DFT results

compound, symmetry, theory, field gradient's asymmetry (Hf), field gradient Vzz (Fe) [×10²¹ V/m²], field gradient's asymmetry (Fe)
Hf₂FePt, No. 123, r2SCAN, 0.00, 1.65, 0.00